## cubic HoBi (Fm-3m, cubic)
r²SCAN+rVV10 results
remark: 4f moments left out
net magnetic moment: 0.00 μB per atom

## tetragonal PdBeSi3 (P-4m2, tetragonal)
r²SCAN results
net magnetic moment: 0.00 μB per atom

## cubic Mn3Al2Si3O12 (Ia-3d, cubic)
r²SCAN+U+rVV10 results
net magnetic moment: 0.00 μB per atom

## rhombohedral K2Ni3S2 (R-3m, rhombohedral)
r²SCAN results
net magnetic moment: 0.00 μB per atom

## hexagonal Sc3Al (P6_3/mmc, hexagonal)
r²SCAN results
net magnetic moment: 0.41 μB per atom

## orthorhombic Ag2CrS3 (Cmc2_1, orthorhombic)
r²SCAN+rVV10 results
net magnetic moment: 0.33 μB per atom

## monoclinic Nb2Se3S3 (Pm, monoclinic)
rev-vdW-DF2 results
net magnetic moment: 0.00 μB per atom

## orthorhombic Ba2Mg2SnN4 (Ibam, orthorhombic)
r²SCAN results
net magnetic moment: 0.00 μB per atom

## trigonal CaSn2As2 (P-3m1, trigonal)
HSE06 results
net magnetic moment: 0.00 μB per atom

## Fe2TaIn (Fm-3m)
GGA-PBEsol results
net magnetic moment: 0.00 μB per atom

## CrH2 (Pnma)
r²SCAN results
net magnetic moment: 0.00 μB per atom

## AuPo2Cl (Cmcm)
r²SCAN+rVV10 results
net magnetic moment: 0.00 μB per atom

## orthorhombic ThRhPtSi (Cmcm, orthorhombic)
r²SCAN results
net magnetic moment: 0.00 μB per atom

## monoclinic B2CN2 (Cm, monoclinic)
r²SCAN+rVV10 results
net magnetic moment: 0.00 μB per atom

## CeIr2B2C (I4/mmm)
r²SCAN results
net magnetic moment: 0.00 μB per atom

## MgCu2-type BaRh2
r²SCAN results
net magnetic moment: 0.17 μB per atom

## triclinic Zr13Ni3Cu17Al (P1, triclinic)
r²SCAN results
net magnetic moment: 0.00 μB per atom

## tetragonal SrBe2N2 (P4/mbm, tetragonal)
r²SCAN results
net magnetic moment: 0.00 μB per atom

## MgBeH3F7 (P3)
r²SCAN+rVV10 results
net magnetic moment: 0.00 μB per atom

## monoclinic LiNiO2 (Cc, monoclinic)
r²SCAN results
remark: the magnetic order is undecided
net magnetic moment: 0.25 μB per atom

## monoclinic KMo2ReTe3 (P2_1/m, monoclinic)
r²SCAN+rVV10 results
net magnetic moment: 0.00 μB per atom

## NaSrAs (Pnma)
r²SCAN+rVV10 results
net magnetic moment: 0.00 μB per atom

## monoclinic PbCo2(PO4)2(OH)2 (C2/m, monoclinic)
r²SCAN+U results
net magnetic moment: 0.00 μB per atom

## orthorhombic Li2TiTeO6 (Pnn2, orthorhombic)
r²SCAN results
net magnetic moment: 0.00 μB per atom